DFT results

Calculations on NiFeTe3 (P-6c2) with r2SCAN yield a minimum nickel–tellurium bond distance d<sub>min</sub> of 2.64 angstrom and a NN Fe–Fe separation of 2.69 angstrom.
With r2SCAN, we obtain for LaZrTa<sub>3</sub>O<sub>11</sub> (C2) a minimum tantalum–oxygen bond distance d<sub>min</sub> of 1.93 angstrom, a minimum zirconium–oxygen bond distance d<sub>min</sub> of 2.06 angstrom and a minimum lanthanum–oxygen bond distance d<sub>min</sub> of 2.43 angstrom.
With r2SCAN, we obtain for Sr<sub>3</sub>Pt<sub>8</sub>Au (R3m) a NN Pt–Pt separation of 2.70 angstrom, a minimum strontium–platinum bond distance d<sub>min</sub> of 3.08 angstrom and a minimum platinum–gold bond distance d<sub>min</sub> of 3.09 angstrom.
Calculations on Sr2Ni3AgAs4 (P-4m2) with r2SCAN yield a minimum nickel–arsenic bond distance d<sub>min</sub> of 2.40 angstrom, a minimum silver–arsenic bond distance d<sub>min</sub> of 2.60 angstrom and a minimum strontium–arsenic bond distance d<sub>min</sub> of 3.23 angstrom.
Calculations on Ba<sub>3</sub>PbO<sub>4</sub> (C2/m) with r2SCAN yield a minimum lead–oxygen bond distance d<sub>min</sub> of 2.20 angstrom and a minimum barium–oxygen bond distance d<sub>min</sub> of 2.50 angstrom.
With r2SCAN, we obtain for FeNi<sub>12</sub>In<sub>3</sub> (P4/mmm) a minimum iron–nickel bond distance d<sub>min</sub> of 2.46 angstrom, a NN Ni–Ni separation of 2.46 angstrom and a minimum nickel–indium bond distance d<sub>min</sub> of 2.59 angstrom.
With r2SCAN, we obtain for FeNiSi (P6<sub>3</sub>/mmc) a minimum nickel–silicon bond distance d<sub>min</sub> of 2.28 angstrom and a NN Fe–Fe separation of 2.48 angstrom.
Calculations on Cs<sub>2</sub>PaU<sub>2</sub>S<sub>6</sub> (C2/m) with r2SCAN+rVV10 yield a minimum protactinium–sulfur bond distance d<sub>min</sub> of 2.75 angstrom, a minimum uranium–sulfur bond distance d<sub>min</sub> of 2.81 angstrom and a minimum cesium–sulfur bond distance d<sub>min</sub> of 3.50 angstrom.
With r2SCAN+U, we obtain for SrCdCoF<sub>6</sub> (P-31c) a minimum cobalt–fluorine bond distance d<sub>min</sub> of 2.05 angstrom, a minimum cadmium–fluorine bond distance d<sub>min</sub> of 2.23 angstrom and a minimum strontium–fluorine bond distance d<sub>min</sub> of 2.44 angstrom.
Calculations on cubic potassium bismuthide with r2SCAN+rVV10 yield a minimum potassium–bismuth bond distance d<sub>min</sub> of 3.69 angstrom and a NN K–K separation of 3.69 angstrom.
With r2SCAN+rVV10, we obtain for C<sub>6</sub>H<sub>11</sub>NO (C2/c) a minimum hydrogen–nitrogen bond distance d<sub>min</sub> of 1.03 angstrom, a minimum carbon–hydrogen bond distance d<sub>min</sub> of 1.09 angstrom and a minimum carbon–oxygen bond distance d<sub>min</sub> of 1.25 angstrom.
With r2SCAN, we obtain for Rh<sub>3</sub>Pd<sub>2</sub>B<sub>2</sub> (C2/m) a minimum rhodium–boron bond distance d<sub>min</sub> of 2.07 angstrom and a minimum palladium–boron bond distance d<sub>min</sub> of 2.18 angstrom.
Calculations on CsBaBiCl6 (P-31c) with r2SCAN+rVV10 yield a minimum bismuth–chlorine bond distance d<sub>min</sub> of 2.72 angstrom, a minimum barium–chlorine bond distance d<sub>min</sub> of 3.07 angstrom and a minimum cesium–chlorine bond distance d<sub>min</sub> of 3.42 angstrom.
With r2SCAN, we obtain for CaLaPd<sub>5</sub>Si<sub>2</sub> (P4/mmm) a minimum palladium–silicon bond distance d<sub>min</sub> of 2.41 angstrom, a NN Si–Si separation of 2.41 angstrom, a minimum lanthanum–palladium bond distance d<sub>min</sub> of 2.99 angstrom and a minimum calcium–palladium bond distance d<sub>min</sub> of 3.17 angstrom.
With r2SCAN+rVV10, we obtain for C<sub>11</sub>H<sub>19</sub>NO (P-1) a minimum hydrogen–nitrogen bond distance d<sub>min</sub> of 1.02 angstrom, a minimum carbon–hydrogen bond distance d<sub>min</sub> of 1.08 angstrom, a minimum carbon–oxygen bond distance d<sub>min</sub> of 1.25 angstrom, a minimum carbon–nitrogen bond distance d<sub>min</sub> of 1.33 angstrom and a NN C–C separation of 1.39 angstrom.
With r2SCAN, we obtain for Zr<sub>3</sub>Ni<sub>3</sub>PdAs<sub>4</sub> (Pm) a minimum nickel–arsenic bond distance d<sub>min</sub> of 2.33 angstrom, a minimum palladium–arsenic bond distance d<sub>min</sub> of 2.54 angstrom and a minimum zirconium–arsenic bond distance d<sub>min</sub> of 2.66 angstrom.